Calculated properties

When Ca2Rh2Tl3 [C2/m] is calculated with r²SCAN, the principal component of the electric field gradient at the calcium site is -2.78 ×10²¹ V/m², the quadrupole asymmetry parameter for calcium is 0.14, the modulus of the calcium nuclear quadrupole coupling e²Qq/h is 2.75 MHz, the highest ν$_{NQR}$(Ca) is 0.587 MHz, the principal component of the electric field gradient at the rhodium site is -6.71 ×10²¹ V/m² and the quadrupole asymmetry parameter for rhodium is 0.75.
When BiSb$_2$Te$_4$ [R-3m] is calculated with r²SCAN+rVV10, the DOS at E$_F$ is 0.49 per eV per atom.
We ran r²SCAN+rVV10 with HSE06 band edges on Si vacancy in Ag2CdSiTe2Se2 [C2] (in the growth that favours it most) and found that its defect formation enthalpy with the Fermi energy at midgap is 2.07 eV.
When FeSb$_4$O$_{12}$ [P1] is calculated with r²SCAN+U, the volume is 12.1 Å^3/atom.
When Sr$_6$CaHf(BO$_3$)$_6$ [R-3] is calculated with r²SCAN, the Bader partial charge averaged over Sr sites is 1.66 e, the Bader partial charge averaged over Ca sites is 1.63 e, the Bader partial charge averaged over Hf sites is 2.73 e, the Bader partial charge averaged over B sites is 2.40 e and the Bader partial charge averaged over O sites is -1.59 e.
When BaNi$_4$Ga$_6$ [P-6m2] is calculated with r²SCAN, the 400–700 nm absorption cross section per volume of a sphere in water in the small-particle limit is 19 μm²/μm³ and the 700–1350 nm absorption cross section per volume of a sphere in water in the small-particle limit is 4.1 μm²/μm³.
When CdInAlTe4 [I-4] is calculated with r²SCAN+rVV10, the volume is 33.7 Å^3/atom.
We ran r²SCAN on Sr$_8$AgZn$_2$ [C2/m] and found that its formation energy per atom is -0.07 eV atom⁻¹.
When Ga$_2$AsP [Cm] is calculated with PET-OMAD-S (machine-learned potential), the longitudinal sound speed in the polycrystalline material is 5.100 km s⁻¹, the transverse sound velocity v$_t$ of the polycrystalline aggregate is 2.918 km s⁻¹ and the Debye temperature from elastic wave velocities is 347.9 K.
We ran r²SCAN+rVV10 on Pd$_2$P$_3$S [C2/c] and found that its crystal density is 5.36 g/cm3, its decomposition energy (negative if stable) is 10 meV/atom and its crystal binding energy relative to isolated atoms is 4.26 eV atom⁻¹.
We ran r²SCAN+rVV10, for the best-conducting or the mean polarisation on Rb$_2$Cu$_3$Se$_3$ [Cmcm] and found that its lowest plasmon energy for the most conductive or the average polarisation is 1.70 eV.
When Sc$_3$Pd$_4$Ga$_2$ [C2/m] is calculated with r²SCAN, the partial DOS of Sc 3d states at E$_F$ per eV and Sc atom is 0.62, the partial DOS of Pd 4d states at E$_F$ per eV and Pd atom is 0.17, the partial DOS of Ga 4s states at E$_F$ per eV and Ga atom is 0.023 and the partial DOS of Ga 4p states at E$_F$ per eV and Ga atom is 0.50.